Sc3CuAu2 (P4/mmm) by r2SCAN => shear modulus 43.8 GPa, elastic modulus (E) 116 GPa, negative ratio of transverse to axial strain 0.32, ρ_calc 8.82 g cm⁻³, bulk modulus B 109 GPa, universal elastic anisotropy index 0.43
tetragonal ordered Hf0.5Zr0.5Zn (#123) by r2SCAN => shear modulus 53.5 GPa, elastic modulus (E) 140 GPa, negative ratio of transverse to axial strain 0.31, ρ_calc 9.24 g cm⁻³, bulk modulus B 120 GPa, universal elastic anisotropy index 1.6
monoclinic Rb3HSe2O8 (#15) by r2SCAN => shear modulus 11.7 GPa, elastic modulus (E) 30.2 GPa, negative ratio of transverse to axial strain 0.29, ρ_calc 3.75 g cm⁻³, bulk modulus B 23.6 GPa, universal elastic anisotropy index 0.73
orthorhombic ordered GeSe0.5S0.5 (#26) by r2SCAN+D4 => shear modulus 21 GPa, elastic modulus (E) 50 GPa
monoclinic Cs3PO3S (#11) by r2SCAN => shear modulus 13.1 GPa, elastic modulus (E) 33.8 GPa, negative ratio of transverse to axial strain 0.29, ρ_calc 4.26 g cm⁻³, bulk modulus B 25.4 GPa, universal elastic anisotropy index 0.22
tetragonal Ga3VTi4 (#139) by r2SCAN => shear modulus 56.9 GPa, elastic modulus (E) 150 GPa, negative ratio of transverse to axial strain 0.32, ρ_calc 6.12 g cm⁻³, bulk modulus B 137 GPa, universal elastic anisotropy index 2.9
triclinic C20H30N2O6P2 (#2) by r2SCAN+rVV10 => shear modulus 5.5 GPa, elastic modulus (E) 14.5 GPa, negative ratio of transverse to axial strain 0.32, ρ_calc 1.40 g cm⁻³, bulk modulus B 11.7 GPa, universal elastic anisotropy index 4.5
orthorhombic SrSi (#62) by r2SCAN => shear modulus 36.2 GPa, elastic modulus (E) 86.6 GPa, negative ratio of transverse to axial strain 0.20, ρ_calc 3.48 g cm⁻³, bulk modulus B 47.4 GPa, universal elastic anisotropy index 0.12; vs lab value: SrSi (CrB type (CaSi isotype), Cmcm): density = 3.47 g/cm³ (single crystal, X-ray density)
monoclinic Cu2RhLa8 (#12) by r2SCAN => shear modulus 11.5 GPa, elastic modulus (E) 31.5 GPa, negative ratio of transverse to axial strain 0.37, ρ_calc 6.85 g cm⁻³, bulk modulus B 41.0 GPa, universal elastic anisotropy index 1.6
monoclinic RhAgSe4 (#10) by r2SCAN => shear modulus 30.7 GPa, elastic modulus (E) 75.7 GPa, negative ratio of transverse to axial strain 0.23, ρ_calc 6.65 g cm⁻³, bulk modulus B 44.3 GPa, universal elastic anisotropy index 0.89
cubic ZnTb (#221) by PBEsol => shear modulus 30 GPa, elastic modulus (E) 77.3 GPa
hexagonal ZnPtZr (#189) by r2SCAN => shear modulus 49.1 GPa, elastic modulus (E) 134 GPa, negative ratio of transverse to axial strain 0.36, ρ_calc 11.2 g cm⁻³, bulk modulus B 158 GPa, universal elastic anisotropy index 0.91
Na2Ga2GeS6 (Fdd2) by r2SCAN+rVV10 => shear modulus 11 GPa, elastic modulus (E) 29 GPa
rhombohedral MnLiCl3 (#148) by r2SCAN => shear modulus 15 GPa, elastic modulus (E) 40 GPa
monoclinic C12H9FN2O (#9) by r2SCAN+rVV10 => shear modulus 5.2 GPa, elastic modulus (E) 13.7 GPa, negative ratio of transverse to axial strain 0.33, ρ_calc 1.47 g cm⁻³, bulk modulus B 11.9 GPa, universal elastic anisotropy index 3.8
cubic Ru3ZrB (#221) by r2SCAN => shear modulus 152 GPa, elastic modulus (E) 379 GPa, negative ratio of transverse to axial strain 0.25, ρ_calc 9.74 g cm⁻³, bulk modulus B 252 GPa, universal elastic anisotropy index 0.14
tetragonal SnGa4Pd3La2 (#115) by r2SCAN => shear modulus 28.6 GPa, elastic modulus (E) 78.3 GPa, negative ratio of transverse to axial strain 0.37, ρ_calc 8.08 g cm⁻³, bulk modulus B 97.9 GPa, universal elastic anisotropy index 0.49
orthorhombic AlSc3Si2 (#71) by r2SCAN => shear modulus 68 GPa, elastic modulus (E) 166 GPa
T′-Nd2CuO4 (I4/mmm) by r2SCAN => shear modulus 68.3 GPa, elastic modulus (E) 178 GPa, negative ratio of transverse to axial strain 0.30, ρ_calc 7.22 g cm⁻³, bulk modulus B 148 GPa, universal elastic anisotropy index 1.1; vs lab value: density = 7.3 g/cm³ (tetragonal)
monoclinic TiPO4F (#15) by r2SCAN => shear modulus 55.4 GPa, elastic modulus (E) 133 GPa, negative ratio of transverse to axial strain 0.20, ρ_calc 3.21 g cm⁻³, bulk modulus B 52.2 GPa, universal elastic anisotropy index 3.3
orthorhombic Ti6O (#65) by r2SCAN => shear modulus 88.5 GPa, elastic modulus (E) 218 GPa, negative ratio of transverse to axial strain 0.23, ρ_calc 4.81 g cm⁻³, bulk modulus B 133 GPa, universal elastic anisotropy index 0.14
orthorhombic PtLa (#62) by r2SCAN => shear modulus 23.5 GPa, elastic modulus (E) 64.8 GPa, negative ratio of transverse to axial strain 0.38, ρ_calc 11 g cm⁻³, bulk modulus B 89.6 GPa, universal elastic anisotropy index 0.42
tetragonal Rh4Sc5Si10 (#127) by r2SCAN => shear modulus 63.5 GPa, elastic modulus (E) 165 GPa, negative ratio of transverse to axial strain 0.30, ρ_calc 4.95 g cm⁻³, bulk modulus B 139 GPa, universal elastic anisotropy index 0.46
monoclinic C11H14N2O5 (#4) by r2SCAN+rVV10 => shear modulus 6.7 GPa, elastic modulus (E) 16.8 GPa, negative ratio of transverse to axial strain 0.26, ρ_calc 1.50 g cm⁻³, bulk modulus B 9.9 GPa, universal elastic anisotropy index 2.0
La2Ir4CuSn3 (P-4m2) by r2SCAN => shear modulus 34.0 GPa, elastic modulus (E) 94.3 GPa, negative ratio of transverse to axial strain 0.39, ρ_calc 11.6 g cm⁻³, bulk modulus B 137 GPa, universal elastic anisotropy index 0.10
GaAlSbAs (R3m) by r2SCAN+rVV10 => shear modulus 37.0 GPa, elastic modulus (E) 92.7 GPa, negative ratio of transverse to axial strain 0.25, ρ_calc 4.72 g cm⁻³, bulk modulus B 62.5 GPa, universal elastic anisotropy index 0.45
NbGaAl2 (I-4m2) by r2SCAN => shear modulus 110 GPa, elastic modulus (E) 261 GPa, negative ratio of transverse to axial strain 0.18, ρ_calc 5.76 g cm⁻³, bulk modulus B 137 GPa, universal elastic anisotropy index 0.14
Y3Rh2Ga4 (C2/m) by r2SCAN => shear modulus 38.2 GPa, elastic modulus (E) 101 GPa, negative ratio of transverse to axial strain 0.32, ρ_calc 6.99 g cm⁻³, bulk modulus B 87.6 GPa, universal elastic anisotropy index 0.87
orthorhombic ZnRhSc3 (#63) by r2SCAN => shear modulus 37.8 GPa, elastic modulus (E) 99.0 GPa, negative ratio of transverse to axial strain 0.31, ρ_calc 5.29 g cm⁻³, bulk modulus B 86.2 GPa, universal elastic anisotropy index 0.34
hexagonal GaSr3N3 (#176) by r2SCAN => shear modulus 41 GPa, elastic modulus (E) 103 GPa
hexagonal Ho3Se4O12F (#186) by r2SCAN => shear modulus 34.2 GPa, elastic modulus (E) 86.0 GPa, negative ratio of transverse to axial strain 0.26, ρ_calc 5.47 g cm⁻³, bulk modulus B 58.6 GPa, universal elastic anisotropy index 0.02
tetragonal ordered Mg0.25Hg0.5Cd0.25S (#121) by r2SCAN+rVV10 => shear modulus 15.2 GPa, elastic modulus (E) 42.2 GPa, negative ratio of transverse to axial strain 0.39, ρ_calc 5.62 g cm⁻³, bulk modulus B 61.6 GPa, universal elastic anisotropy index 1.4